AuTiF6 (Fm-3m) by SOGGA => cell volume 546.1 Å³, number of atoms in the cell 32